First-principles data

When ordered Ga$_{0.5}$Al$_{0.5}$N (P3m1) is calculated with RPBE (remark: doubtful: it includes the strain energy of another functional's geometry), the formation energy is -0.70 eV/atom.

When LiBePO$_{4}$ (lithium beryllium phosphate) (P6$_{4}$22) is calculated with r²SCAN+rVV10, the formation energy is -2.70 eV/atom.

We ran r²SCAN+rVV10 on Cs$_{2}$KAlAs$_{2}$ (Immm) and found that its formation energy is -0.61 eV/atom.

When MgAuGa (P$\bar{6}$2m) is calculated with PBEsol, the formation energy is -0.46 eV/atom.